Simulation summary

When TiSnS4 [No. 115] is calculated with DFT-PBEsol, the unit cell volume is 504.4 Å³ and the number of atoms in the cell is 24.

When RbInSe2 [No. 12] is calculated with DFT-r2SCAN, the unit cell volume (8 atoms) is 231.6 Å³.

We ran r2SCAN+rVV10 on orthorhombic MnSb2S4 and found that its unit cell volume (Z = 4) is 625.0 Å³ and its volume per atom is 22.32 Å³.

We ran HSE03 on Nb5Mo3C4 [No. 8] and found that its unit cell volume (Z = 2) is 318.4 Å³.

When ZnSb2Te [No. 160] is calculated with SCAN+rVV10, the unit cell volume (hexagonal axes, Z = 3) is 366.9 Å³.

When Li2TeIBr5 [No. 8] is calculated with r2SCAN+D3(BJ), the unit cell volume is 521.8 Å³, the number of formula units Z is 2 and the volume per atom is 28.99 Å³.

When Fe5Al [No. 65] is calculated with DFT-r2SCAN, the unit cell volume (Z = 2) is 143.9 Å³ and the volume per atom is 11.99 Å³.

We ran DFT-PBEsol on Pb4SnSe5 [No. 166] and found that its unit cell volume (hexagonal axes, 30 atoms) is 839.1 Å³ and its volume per atom is 27.97 Å³.

When Co9Cu [No. 38] is calculated with EAM (force field), the unit cell volume is 223.8 Å³ and the number of atoms in the cell is 20.

When LaIr2Be2 [I4/mmm] is calculated with DFT-r2SCAN, the unit cell volume is 160.4 Å³ and the number of atoms in the cell is 10.

When ZrTiSi2O8 [No. 71] is calculated with DFT-PBEsol, the unit cell volume is 233.2 Å³ and the number of formula units Z is 2.

When Li3Mn(CN2)N [No. 129] is calculated with r2SCAN+rVV10, the unit cell volume is 161.6 Å³ and the number of formula units Z is 2.

We ran r2SCAN-L on CdIrNiPb [No. 216] and found that its unit cell volume (16 atoms) is 278.4 Å³.

When Ge3Sn2S3Te2 [No. 8] is calculated with DFT-PBEsol, the unit cell volume is 478.4 Å³ and the number of atoms in the cell is 20.

We ran DFT-r2SCAN on TiAl12 [No. 65] and found that its unit cell volume (Z = 4) is 822.1 Å³ and its volume per atom is 15.81 Å³.

We ran r2SCAN+D3(BJ)-ATM on AlHfTaO6 [P42nm] and found that its unit cell volume (Z = 2) is 197.4 Å³ and its volume per atom is 10.97 Å³.

When Ag2CrMn3O8 [No. 166] is calculated with PBE+U, the unit cell volume (hexagonal axes, 42 atoms) is 505.3 Å³.

When HfTiGeSi3 [No. 5] is calculated with PET-OMAD-S (machine-learned potential), the unit cell volume is 183.2 Å³, the number of formula units Z is 2 and the volume per atom is 15.27 Å³.

We ran DFT-PBE on Hf2VC3 [No. 11] and found that its unit cell volume (12 atoms) is 136.2 Å³ and its volume per atom is 11.35 Å³.

When TaRuIrCo [No. 47] is calculated with PET-OMat-S (machine-learned potential), the unit cell volume is 56.15 Å³ and the number of atoms in the cell is 4.

We ran r2SCAN+rVV10 on ordered BaSe0.5S1.5 [No. 1] and found that its unit cell volume (6 atoms) is 181.2 Å³.

When TiO2 (anatase) is calculated with rev-vdW-DF2, the unit cell volume is 138.1 Å³, the number of atoms in the cell is 12 and the volume per atom is 11.51 Å³.

When Cd3SnHgSe5 [No. 160] is calculated with DFT-PBEsol, the unit cell volume (hexagonal axes, Z = 3) is 696.2 Å³.

We ran DFT-PBEsol on Mg4Au3Pb [No. 166] and found that its unit cell volume (hexagonal axes, 24 atoms) is 455.0 Å³.

We ran r2SCAN+rVV10 on RhCd7Zn8Sn16Sb32 [No. 81] and found that its unit cell volume is 2074 Å³ and its number of atoms in the cell is 64.

When RaBaCo2O6 [No. 26] is calculated with DFT-r2SCAN, the unit cell volume is 313.8 Å³, the number of formula units Z is 2 and the volume per atom is 15.69 Å³.

We ran DFT-r2SCAN on NbSiSb [No. 129] and found that its unit cell volume (6 atoms) is 109.7 Å³.

When Pt3B [No. 182] is calculated with SCAN, the unit cell volume (Z = 2) is 106.4 Å³ and the volume per atom is 13.30 Å³.

We ran r2SCAN+rVV10 on ScTe2 [Immm] and found that its unit cell volume (Z = 4) is 324.0 Å³.

We ran r2SCAN+rVV10 on Hf2TiN2Cl2 [R3m] and found that its unit cell volume (hexagonal axes, 21 atoms) is 309.3 Å³ and its volume per atom is 14.73 Å³.

When In2O2(CO3) [Cmcm] is calculated with DFT-HSE06, the unit cell volume is 353.9 Å³, the number of formula units Z is 4 and the volume per atom is 11.06 Å³.

We ran DFT-r2SCAN on PaN [No. 225] and found that its unit cell volume is 120.9 Å³ and its number of atoms in the cell is 8.